La3Pt7Au2 (R-3m)
functional: r2SCAN meta-GGA
occupation n_5d per Au atom: 9.6
Au 5d-band center vs. EF (occupied states): -4.85 eV